Calculated properties

DFT-PBEsol gives PbSnSSe [R3m, No. 160] a unit cell volume (hexagonal axes, Z = 3) of 311.9 Å³. MACE-MPA-0 (machine-learned potential) predicts that LaScN2 [P4/mmm, No. 123] has a unit cell volume of 62.06 Å³ and a number of formula units Z of 1. DFT-PBE predicts that TaW3 [Fm-3m, No. 225] has a unit cell volume (Z = 4) of 262.8 Å³ and a volume per atom of 16.43 Å³. MACE-MPA-0 (machine-learned potential) predicts that KYSiSe3S [P2_1, No. 4] has a conventional cell volume (14 atoms) of 395.7 Å³. rev-vdW-DF2 gives ilmenite-type ZnGeO3 [R-3, No. 148] a volume of the conventional unit cell (hexagonal axes) of 303.0 Å³ and a number of atoms in the cell of 30. DFT-PBEsol predicts that Sr2LaO3F [P4/nmm, No. 129] has a unit-cell volume (Z = 2) of 264.3 Å³. Buckingham (force field) gives TiO2 [P3_121, No. 152] a unit-cell volume of 192.6 Å³, a number of atoms in the cell of 9 and a volume per atom of 21.40 Å³. r2SCANh predicts that ordered MgSiSb1.5P0.5 [C2, No. 5] has a unit cell volume of 437.3 Å³ and a number of atoms in the cell of 16. hybrid DFT (HSE06) gives AgHg2InSeS3 [Cm, No. 8] a volume of the conventional unit cell (16 atoms) of 419.8 Å³. DFT-PBEsol predicts that Ti4RuPtSi4 [C2/m] has a conventional cell volume of 292.1 Å³ and a number of formula units Z of 2. MACE-MPA-0 (machine-learned potential) gives Ge2BiSbTe4Se [Cm] a unit cell volume (Z = 2) of 581.8 Å³ and a volume per atom of 32.32 Å³. DFT (r2SCAN) gives Y11Fe12C18 [I-43m, No. 217] a unit-cell volume (82 atoms) of 1045 Å³.